{"compound": "Ca3 N2 O1 Zn1", "space_group": "No. 123", "method": "r²SCAN+SOC", "remark": "The undoped crystal's own electrons and holes change the coefficient by 10 μV/K or more up to 10¹⁹ per cm³ at 900 K, and the second set's often at heavier doping and lower temperature too. Those values hang on the gap, and on giving electrons and holes the same relaxation time. r2SCAN usually makes a gap too narrow. HSE06 gives these bands a gap of 1.47 eV", "undoped Seebeck coefficient with scattering by density of states (600 K) [μV/K]": 160, "undoped Seebeck coefficient with scattering by density of states (900 K) [μV/K]": 81}
{"compound": "Cu2 Se3 Si1 Te1 Zn1", "space_group": "No. 8", "method": "r²SCAN+SOC", "remark": "The undoped crystal's own electrons and holes change the coefficient by 10 μV/K or more up to 10¹⁸ per cm³ at 600 K and up to 10¹⁹ at 900 K, and the second set's often at heavier doping and lower temperature too. Those values, of which some even have their sign reversed, hang on the gap, and on giving electrons and holes the same relaxation time. r2SCAN usually makes a gap too narrow. HSE06 gives these bands a gap of 1.27 eV", "undoped Seebeck coefficient with scattering by density of states (600 K) [μV/K]": -519, "undoped Seebeck coefficient with scattering by density of states (900 K) [μV/K]": -348}
{"compound": "Mo1 N2", "space_group": "No. 187", "method": "HSE06+SOC", "undoped Seebeck coefficient with scattering by density of states (600 K) [μV/K]": 740, "undoped Seebeck coefficient with scattering by density of states (900 K) [μV/K]": 509}
{"compound": "In2 Te5", "space_group": "No. 12", "method": "r²SCAN+SOC", "remark": "The undoped crystal's own electrons and holes change the coefficient by 10 μV/K or more up to 10¹⁹ per cm³ at 900 K, and the second set's often at heavier doping and lower temperature too. Those values hang on the gap, and on giving electrons and holes the same relaxation time. r2SCAN usually makes a gap too narrow", "undoped Seebeck coefficient with scattering by density of states (600 K) [μV/K]": -589, "undoped Seebeck coefficient with scattering by density of states (900 K) [μV/K]": -413}
{"compound": "Ag1 B1 Hg2 S4", "space_group": "No. 31", "method": "r²SCAN+SOC", "remark": "The undoped crystal's own electrons and holes change the coefficient by 10 μV/K or more up to 10¹⁸ per cm³ at 900 K, and the second set's often at heavier doping and lower temperature too. Those values hang on the gap, and on giving electrons and holes the same relaxation time. r2SCAN usually makes a gap too narrow. HSE06 gives these bands a gap of 1.63 eV", "undoped Seebeck coefficient with scattering by density of states (600 K) [μV/K]": -791, "undoped Seebeck coefficient with scattering by density of states (900 K) [μV/K]": -509}
{"compound": "As4 Hf2 Ni1 Pd3 Zr1", "space_group": "No. 6", "method": "HSE06+SOC", "undoped Seebeck coefficient with scattering by density of states (300 K) [μV/K]": 5, "undoped Seebeck coefficient with scattering by density of states (600 K) [μV/K]": 3, "undoped Seebeck coefficient with scattering by density of states (900 K) [μV/K]": 2}
{"compound": "Al1 Si1 Te3", "space_group": "No. 162", "method": "r²SCAN+SOC", "remark": "The undoped crystal's own electrons and holes change the coefficient by 10 μV/K or more up to 10¹⁸ per cm³ at 900 K, and the second set's often at heavier doping and lower temperature too. Those values hang on the gap, and on giving electrons and holes the same relaxation time. r2SCAN usually makes a gap too narrow. HSE06 gives these bands a gap of 1.47 eV", "undoped Seebeck coefficient with scattering by density of states (900 K) [μV/K]": -267}
{"compound": "Mg3 N6 Ti1 Zr2", "space_group": "No. 12", "method": "HSE06+SOC", "undoped Seebeck coefficient with scattering by density of states (900 K) [μV/K]": -671}
{"compound": "GaAlSb2", "space_group": "P-4m2", "method": "r²SCAN+SOC", "remark": "The undoped crystal's own electrons and holes change the coefficient by 10 μV/K or more up to 10¹⁸ per cm³ at 600 K and up to 10¹⁹ at 900 K, and the second set's often at heavier doping and lower temperature too. Those values hang on the gap, and on giving electrons and holes the same relaxation time. r2SCAN usually makes a gap too narrow. HSE06 gives these bands a gap of 0.86 eV", "undoped Seebeck coefficient with scattering by density of states (300 K) [μV/K]": -774, "undoped Seebeck coefficient with scattering by density of states (600 K) [μV/K]": -418, "undoped Seebeck coefficient with scattering by density of states (900 K) [μV/K]": -284}
{"compound": "HgCd2SeS2", "space_group": "Cmc21", "method": "r²SCAN+SOC", "remark": "The undoped crystal's own electrons and holes change the coefficient by 10 μV/K or more up to 10¹⁸ per cm³ at 900 K, and the second set's often at heavier doping and lower temperature too. Those values hang on the gap, and on giving electrons and holes the same relaxation time. r2SCAN usually makes a gap too narrow. HSE06 gives these bands a gap of 1.34 eV", "undoped Seebeck coefficient with scattering by density of states (600 K) [μV/K]": -672, "undoped Seebeck coefficient with scattering by density of states (900 K) [μV/K]": -436}
{"compound": "As2 Cu1 Ga3 Se2", "space_group": "No. 115", "method": "r²SCAN+SOC", "remark": "The undoped crystal's own electrons and holes change the coefficient by 10 μV/K or more up to 10¹⁹ per cm³ at 600 K and up to 10²⁰ at 900 K, and the second set's often at heavier doping and lower temperature too. Those values, of which some even have their sign reversed, hang on the gap, and on giving electrons and holes the same relaxation time. r2SCAN usually makes a gap too narrow. HSE06 gives these bands a gap of 0.91 eV", "undoped Seebeck coefficient with scattering by density of states (300 K) [μV/K]": -406, "undoped Seebeck coefficient with scattering by density of states (600 K) [μV/K]": -180, "undoped Seebeck coefficient with scattering by density of states (900 K) [μV/K]": -113}
{"compound": "In2 Te3", "space_group": "No. 109", "method": "r²SCAN+SOC", "undoped Seebeck coefficient with scattering by density of states (900 K) [μV/K]": 300}
{"compound": "Te2 Y1", "space_group": "No. 129", "method": "r²SCAN+SOC", "remark": "The undoped crystal's own electrons and holes change the coefficient by 10 μV/K or more up to 10²⁰ per cm³ at 300 K, up to 10²¹ at 600 K and up to 10²¹ at 900 K, and the second set's often at heavier doping and lower temperature too. Those values hang on the overlap, and on giving electrons and holes the same relaxation time. r2SCAN can close a real gap", "undoped Seebeck coefficient with scattering by density of states (300 K) [μV/K]": 6, "undoped Seebeck coefficient with scattering by density of states (600 K) [μV/K]": 10, "undoped Seebeck coefficient with scattering by density of states (900 K) [μV/K]": 12}
{"compound": "Cs2PtI6", "space_group": "Fm-3m", "method": "r²SCAN+SOC", "remark": "The undoped crystal's own electrons and holes change the coefficient by 10 μV/K or more up to 10¹⁹ per cm³ at 600 K and up to 10²⁰ at 900 K, and the second set's often at heavier doping and lower temperature too. Those values, of which some even have their sign reversed, hang on the gap, and on giving electrons and holes the same relaxation time. r2SCAN usually makes a gap too narrow. HSE06 gives these bands a gap of 1.04 eV", "undoped Seebeck coefficient with scattering by density of states (300 K) [μV/K]": -742, "undoped Seebeck coefficient with scattering by density of states (600 K) [μV/K]": -431, "undoped Seebeck coefficient with scattering by density of states (900 K) [μV/K]": -312}
{"compound": "Au3 Rb2 Tl1", "space_group": "No. 51", "method": "r²SCAN+SOC", "remark": "The undoped crystal's own electrons and holes change the coefficient by 10 μV/K or more up to 10²⁰ per cm³ at 300 K, up to 10²⁰ at 600 K and up to 10²¹ at 900 K, and the second set's often at heavier doping and lower temperature too. Those values, of which some even have their sign reversed, hang on the overlap, and on giving electrons and holes the same relaxation time. r2SCAN can close a real gap. HSE06 gives these bands no gap", "undoped Seebeck coefficient with scattering by density of states (300 K) [μV/K]": -1, "undoped Seebeck coefficient with scattering by density of states (600 K) [μV/K]": -9, "undoped Seebeck coefficient with scattering by density of states (900 K) [μV/K]": -10}
{"compound": "As1 Au1 Sn1", "space_group": "No. 5", "method": "HSE06+SOC", "undoped Seebeck coefficient with scattering by density of states (300 K) [μV/K]": 100, "undoped Seebeck coefficient with scattering by density of states (600 K) [μV/K]": 69, "undoped Seebeck coefficient with scattering by density of states (900 K) [μV/K]": 52}